Cu2CdSnS4 (space group Pmn21), Zn substituting for Cd, 1 in 4 | evGW0@r²SCAN | theoretical gap between filled and empty levels: 0.368 eV
LiGaCrO4 (space group C2/c) | HSE06 | sizes of the largest moments within atomic spheres (Cr): 1.73 μB
MgHgSn$_{2}$P$_{4}$ (space group I$\bar{4}$, no. 82) | r²SCAN+rVV10 | rms displacement at 298 K (P, c): 0.103 Å | rms displacement at 298 K (P, perpendicular to c): 0.101 Å
MgCd2I6 (space group C2/m) | r²SCAN+rVV10 | mean electron mass: 0.61 electron masses
SrSnSi$_{3}$O$_{9}$ (space group P$\bar{6}$c2, no. 188), tin on the strontium site (SnSr), in the growth that favours it most | r²SCAN with HSE06 band edges (remark: further charges may be stable) | formation energy with Fermi level in mid gap: 1.01 eV
Sc$_{2}$MnRh$_{3}$ (100) surface (space group Cmmm, no. 65), 6.5 Å film | PBEsol | net moment: 0.7 μB per atom
CoRuSe$_{4}$ (space group P2$_{1}$/c, no. 14) | r2SCAN | plasma frequency: 1.35 eV | rms Fermi velocity: 2.11 ×10⁵ m/s | resistivity times mean free path: 62.8 ×10⁻¹⁶ Ω m² | lowest plasma frequency: 0.96 eV | highest plasma frequency: 1.65 eV | resistivity times mean free path along best axis: 44.1 ×10⁻¹⁶ Ω m²
MgRhPtGa (space group F$\bar{4}$3m, no. 216) | r2SCAN (remark: elastically unstable) | density: 11.4 g/cm³
VPd (space group Pmma, no. 51) | HSE12 | theoretical band gap: 0.0 eV
HfTiN (space group P4/nmm, no. 129) | PBEsol | elastic constant C33: 290.5 GPa | elastic constant C44: 121.5 GPa | Drude plasma energy (mean over directions): 4.564 eV | Drude plasma energy (in the basal plane): 5.427 eV | Drude plasma energy (along c): 1.894 eV | resistivity times mean free path, ρλ (mean over directions): 12.82 10⁻¹⁶ Ω m²
CsK2PaF8 (space group I-4m2) | r²SCAN shifted to the HSE06 gap | refractive index at long wavelengths: 1.49 | electronic permittivity: 2.21 | refractive index at 589 nm: 1.50 | birefringence at long wavelengths: 0.003 | birefringence at 589 nm: 0.003 | Abbe number: 63
C$_{8}$H$_{16}$Ba$_{2}$O$_{14}$ (space group P$\bar{1}$, no. 2) | r²SCAN+rVV10 | bulk over shear modulus: 2.62 | longitudinal sound speed: 4.45 km/s | transverse sound speed: 2.24 km/s | mean sound speed: 2.51 km/s | Debye temperature: 351 K | minimum lattice thermal conductivity: 1.1 W/(m K)